crystal	space group	functional	result
Sr2MgZn	R3m	r2SCAN+SOC	unit cell volume (hexagonal axes) 464.0 Å³; number of formula units Z 3; volume per atom 38.66 Å³
TaMoIrRh	Pmmm, No. 47	PET-OMat-S (machine-learned potential)	unit cell volume 61.65 Å³; number of formula units Z 1
Zn2SiS4	I-42m, No. 121	hybrid DFT (HSE06)	unit cell volume 295.1 Å³; number of atoms in the cell 14; volume per atom 21.08 Å³
Ni2CuAl	P4/mmm, No. 123	TM	unit cell volume 44.42 Å³; number of formula units Z 1
Mn5Fe2H13	R3m, No. 160	DFT (r2SCAN)	unit cell volume (hexagonal axes) 444.0 Å³; number of formula units Z 3
NaLiCuAs	Ama2, No. 40	PBEsol+U	unit cell volume (Z = 4) 290.9 Å³; volume per atom 18.18 Å³
Sb2SeTe2	P2/m, No. 10	rev-vdW-DF2	unit cell volume 312.3 Å³; number of atoms in the cell 10
LaBiFe2O6	Pmn21, No. 31	DFT (r2SCAN)	unit cell volume (Z = 2) 244.2 Å³
VNbCSn	P-6m2	DFT (r2SCAN)	unit cell volume (Z = 2) 117.1 Å³
BaIrF6	R-3m, No. 166	DFT-PBEsol	unit cell volume (hexagonal axes) 348.5 Å³; number of formula units Z 3
CaCu6Ga6	Immm	DFT (r2SCAN)	unit cell volume (26 atoms) 373.9 Å³
NpPd2Sb	P4/mmm, No. 123	r2SCAN+rVV10	unit cell volume 81.40 Å³; number of atoms in the cell 4; volume per atom 20.35 Å³
Cu2O	Pn-3m	MS2	unit cell volume (Z = 2) 76.70 Å³
InAu2Sb	Pm, No. 6	DFT (r2SCAN)	unit cell volume (Z = 1) 88.65 Å³
Na3NiMn2O6	C2, No. 5	DFT-PBE	unit cell volume 252.0 Å³; number of formula units Z 2
ZrTaF6	I4/mmm, No. 139	DFT-PBEsol	unit cell volume 282.0 Å³; number of atoms in the cell 16